Calculated properties

1. MgSnO2 (P-4m2), on the lattice of MgZnO2: GGA-PBEsol density of states within about 0.2 eV of the Fermi energy 0.139 states/eV per atom
2. A15 Zr₃Sn (Pm3̄n): a learned potential, quasi-harmonic to first order, on a structure that the potential relaxed and DFT didn't orientationally averaged coefficient of linear thermal expansion α at 300 K from a machine-learned interatomic potential 9.9 ×10⁻⁶ K⁻¹, mean α_L (ML potential, 300–1000 K) 10.1 ×10⁻⁶ K⁻¹, thermodynamic Grüneisen parameter at 300 K computed with a machine-learned interatomic potential 1.78, thermal pressure coefficient at 300 K from a machine-learning potential 3.25 MPa/K, linear thermal expansion coefficient along the a axis at 300 K from a machine-learning potential 9.9 ×10⁻⁶ K⁻¹, linear thermal expansivity parallel to b at T = 300 K (machine-learned force field) 9.9 ×10⁻⁶ K⁻¹